Simulation summary

At the r2SCAN+rVV10 level, orthorhombic caesium tin chloride (Cmcm, #63) shows a unit cell volume of 636.0 Å³, a number of formula units Z of 4 and a volume per atom of 31.80 Å³.
At the r2SCAN level, V5CdC2 (Immm) shows a cell volume V of 190.8 Å³ and a number of formula units Z of 2.